Calculated properties

Calculations on HfMoTiZn [P4mm] with optB88-vdW yield a cell volume V of 68.67 Å³ and a number of formula units Z of 1.
With r2SCAN meta-GGA, we obtain for ternesite (Ca5O12SSi2) a cell volume V of 1067 Å³, a number of formula units Z of 4 and a volume per atom of 13.34 Å³.
Calculations on V6CuPd [Pm-3] with DFT-LDA yield a cell volume V of 101.2 Å³, a number of formula units Z of 1 and a volume per atom of 12.65 Å³.
With r2SCAN meta-GGA, we obtain for C3N4Ti8 [C2/m] a cell volume V (30 atoms) of 310.8 Å³.
With r2SCAN+rVV10, we obtain for Cl4Cs2F2Th [C2/m] a cell volume V of 536.0 Å³ and a number of atoms in the cell of 18.
Calculations on BaPd2Si2 [P4/nmm] with r2SCAN meta-GGA yield a cell volume V of 209.4 Å³ and a number of atoms in the cell of 10.
With PET-OMAD-S (machine-learned potential), we obtain for WN2 [P63/mmc] a cell volume V (6 atoms) of 56.54 Å³.
With PET-OMAD-S (machine-learned potential), we obtain for SbScSe [P4/nmm] a cell volume V of 134.0 Å³, a number of atoms in the cell of 6 and a volume per atom of 22.33 Å³.